Simulation summary

crystal & space group & system & theory & remark & result \\
\hline
GdAu6Si2 & P4/mmm & - & rev-vdW-DF2+U & - & spin polarization near EF -0.44 %; largest atomic spin magnetic moment 6.903 Bohr magnetons \\
Ti₂ZnCdMg₄ & P4/mmm & (1+1) SL & GGA-PBEsol & not the ground state; doubtful & spin polarization near EF 1.14 %; largest atomic spin magnetic moment 0.807 Bohr magnetons \\
SrEuHg₄Sn₄ & P4mm & - & GGA-PBEsol & - & spin polarization near EF 27.70 %; largest atomic spin magnetic moment 6.652 Bohr magnetons \\
Hf₂TiVO₈ & Pmmn & - & GGA-PBEsol & - & spin polarization near EF 95.59 %; largest atomic spin magnetic moment 0.913 Bohr magnetons; energy difference ΔE with respect to the Imm2 ordered configuration -1.213 meV atom⁻¹ \\
CrMn₂Si(110) slab & P4/mmm & slab thickness = 3.9 Å & GGA-PBEsol & doubtful & spin polarization near EF -48.31 %; largest atomic spin magnetic moment 1.918 Bohr magnetons \\
CrP (chromium(III) phosphide) & I4₁md & in the unit cell of VP & SOGGA11 & doubtful & spin polarization near EF 11.04 % \\
Hf2Zr2MnFe3 & P4/mmm & 4 + 4 superlattice & GGA-PBEsol & - & spin polarization near EF -4.22 % \\